Calculated properties

| Crystal | Symmetry | System | Functional | DFT (RPBE) adsorption energy for Cl* [eV] | *OH adsorption energy ΔE from RPBE [eV] | DFT-RPBE adsorption energy of atomic chlorine minus that of OH [eV] |
|---|---|---|---|---|---|---|
| Mg5Ag | P-6m2 | (0001) surface | RPBE | -1.56 | -1.28 | -0.28 |